Simulation summary

Rb2PdH2 (I4/mmm)
functional: HSE
stiffness matrix element C44: 5.03 GPa
VRH Poisson's ratio: 0.275
aggregate compressional wave velocity VP: 2.616 km/s
transverse elastic wave velocity in the polycrystal: 1.458 km/s
Debye temperature from elastic constants: 166.9 K

Ba4TaNbO9 (P3c1)
functional: MACE-MPA-0 (machine-learned potential)
stiffness matrix element C44: 16.15 GPa
VRH Poisson's ratio: 0.350
aggregate compressional wave velocity VP: 4.007 km/s
transverse elastic wave velocity in the polycrystal: 1.925 km/s
Debye temperature from elastic constants: 245.2 K

Mg6STe5 (P3m1)
functional: PET-MAD-S 1.6 (machine-learned potential)
stiffness matrix element C44: 8.12 GPa
VRH Poisson's ratio: 0.366
aggregate compressional wave velocity VP: 3.804 km/s
transverse elastic wave velocity in the polycrystal: 1.746 km/s
Debye temperature from elastic constants: 185.1 K

La2Ni4PdSi3 (P-4m2)
functional: SevenNet-l3i5 (machine-learned potential)
stiffness matrix element C44: 21.20 GPa
VRH Poisson's ratio: 0.398
aggregate compressional wave velocity VP: 4.647 km/s
transverse elastic wave velocity in the polycrystal: 1.916 km/s
Debye temperature from elastic constants: 254.6 K

BaSrCd2O2S2 (P3m1)
functional: MACE-MPA-0 (machine-learned potential)
stiffness matrix element C44: 18.95 GPa
VRH Poisson's ratio: 0.329
aggregate compressional wave velocity VP: 3.926 km/s
transverse elastic wave velocity in the polycrystal: 1.981 km/s
Debye temperature from elastic constants: 231.2 K

Ba2Zn2AsSbF2 (P4mm)
functional: GGA-PBEsol
stiffness matrix element C44: 23.87 GPa
VRH Poisson's ratio: 0.294
aggregate compressional wave velocity VP: 3.729 km/s
transverse elastic wave velocity in the polycrystal: 2.013 km/s
Debye temperature from elastic constants: 238.8 K

Ag5RhPt2 (P3m1)
functional: MACE-MPA-0 (machine-learned potential)
stiffness matrix element C44: 25.90 GPa
VRH Poisson's ratio: 0.352
aggregate compressional wave velocity VP: 3.742 km/s
transverse elastic wave velocity in the polycrystal: 1.788 km/s
Debye temperature from elastic constants: 233.8 K

Ti8Ta (I4/mmm)
functional: MACE-MPA-0 (machine-learned potential)
remark: doubtful: it relaxed to a cell whose proportions differ from the given one's by over 8%
stiffness matrix element C44: 54.71 GPa
VRH Poisson's ratio: 0.369
aggregate compressional wave velocity VP: 5.105 km/s
transverse elastic wave velocity in the polycrystal: 2.325 km/s
Debye temperature from elastic constants: 301.5 K